Computed values

Compound; Symmetry; Method; Result
Rh2ZrGa; Fm-3m; DFT-r2SCAN; unit cell volume (Z = 4) 249.1 Å³
TiNb3SSe7; Pm; r2SCAN+D3(BJ); unit cell volume (Z = 1) 263.5 Å³
BaPd2Zn2; I4/mmm; DFT-r2SCAN; "unit cell volume 211.9 Å³; number of atoms in the cell 10"
NaLiSc2Se4; I-4; DFT-r2SCAN; "unit cell volume 457.3 Å³; number of atoms in the cell 16"
RbNaO; Cmcm; r2SCAN+rVV10; "unit cell volume 251.2 Å³; number of formula units Z 4"
Zr3Nb2Sn2Si; I4/m; DFT-r2SCAN; unit cell volume (32 atoms) 635.2 Å³
Hg3Cd8CrTe12; P1; r2SCAN+rVV10; "unit cell volume 821.5 Å³; number of formula units Z 1; volume per atom 34.23 Å³"
wurtzite GaP; P63mc; GFN1-xTB (tight binding); "unit cell volume 90.13 Å³; number of atoms in the cell 4; volume per atom 22.53 Å³"